Calculated properties

| crystal | space group | method | result |
|---|---|---|---|
| rock salt BaTe | Fm-3m | PET-OMat-S (machine-learned potential) | unit cell volume (Z = 4) 356.6 Å³ |
| Cu2BaTe2 | Pnma | r²SCAN+rVV10 | cell volume (20 atoms) 506.6 Å³ |
| PtCaSi | P2_13 | DFT-HSE06 | cell volume V (12 atoms) 256.1 Å³ |
| SbOF | Pna2_1 | HSE06+D3(BJ) | unit cell volume 202.9 Å³; number of atoms in the cell 12 |
| alpha-cristobalite GeO2 | P4_12_12 | AM05 | unit cell volume (Z = 4) 187.2 Å³; volume per atom 15.60 Å³ |
| Sc2Th2CN3 | R-3m | DFT-r2SCAN | cell volume V (hexagonal axes) 718.6 Å³; number of formula units Z 6 |
| BiTe | Fm-3m | MACE-MPA-0 (machine-learned potential) | cell volume (8 atoms) 275.1 Å³; volume per atom 34.39 Å³ |
| In3PAs2 | Imm2 | SevenNet-0 (machine-learned potential) | conventional cell volume (Z = 2) 340.1 Å³ |
| AlCo2Pt | I-4m2 | EAM (force field) | conventional cell volume (Z = 2) 104.6 Å³ |
| Al2In2NP3 | Pmm2 | DFT-r2SCAN | unit cell volume (Z = 1) 159.4 Å³ |
| CuLaOS | P4/nmm | BEEF-vdW | unit-cell volume (Z = 2) 139.1 Å³ |
| BaSrTiTe4 | P21/m | PBE0+SOC | unit cell volume 521.3 Å³; number of formula units Z 2; volume per atom 37.23 Å³ |
| HfKCsS3 | C2/c | r²SCAN+rVV10 | unit cell volume (24 atoms) 734.4 Å³; volume per atom 30.60 Å³ |
| Cr5P4O16 | P-1 | r²SCAN+U | volume of the conventional unit cell (Z = 1) 299.0 Å³ |
| RbBr2Cl4 | I-42d | r²SCAN+rVV10 | cell volume 842.8 Å³; number of formula units Z 4 |
| GaTiSc2N | P4/mmm | DFT-r2SCAN | unit-cell volume (5 atoms) 78.65 Å³ |
| Cd2K2F2BrCl3 | Pm | DFT-HSE06 | cell volume V (Z = 1) 279.0 Å³; volume per atom 27.90 Å³ |
| ordered Ba0.5Sr0.5Mg2 | P6_3mc | r²SCAN+rVV10 | unit cell volume (12 atoms) 386.0 Å³; volume per atom 32.17 Å³ |
| Ni3PdCo | R3m | MACE-MPA-0 (machine-learned potential) | unit cell volume (hexagonal axes) 180.8 Å³; number of formula units Z 3; volume per atom 12.05 Å³ |
| Ge9Si | Cm | DFT (LDA) | volume of the unit cell 440.3 Å³; number of formula units Z 2 |
| orthorhombic As | - | optB86b-vdW | conventional cell volume 183.6 Å³; number of atoms in the cell 8 |
| NaCu2VS4 | P-42m | MACE-MPA-0 (machine-learned potential) | unit cell volume 203.9 Å³; number of formula units Z 1 |
| Ge3SnTe4 | R-3m | DFT-PBEsol | conventional cell volume (hexagonal axes) 647.5 Å³; number of formula units Z 3 |
| MnBPb | P2_1/m | DFT-HSE06 | conventional cell volume (6 atoms) 111.1 Å³ |
| Ba2GeI6 | R-3m | optPBE-vdW | conventional cell volume (hexagonal axes) 1287 Å³; number of atoms in the cell 27 |
| Hf4SiC2P | P-6m2 | DFT-PBEsol | conventional cell volume 119.9 Å³; number of formula units Z 1 |
| ordered Cd0.5Hg0.5I2 | C2/m | PBE+D3(BJ) | unit-cell volume (12 atoms) 431.0 Å³ |
| AlB2-type TiB2 | - | RPBE | volume of the conventional unit cell 26.13 Å³; number of atoms in the cell 3 |
| SnSi4O9 | C2 | r²SCAN+rVV10 | unit cell volume (28 atoms) 309.3 Å³ |
| RhPd3Bi2O8 | P-1 | DFT-r2SCAN | unit cell volume (14 atoms) 177.5 Å³ |
| Ga3AlO6 | R3 | PW91 | unit cell volume (hexagonal axes) 293.8 Å³; number of formula units Z 3; volume per atom 9.793 Å³ |
| Ti4AlC2Sn | P-6m2 | PET-MAD-S 1.6 (machine-learned potential) | volume of the unit cell (Z = 1) 115.3 Å³; volume per atom 14.41 Å³ |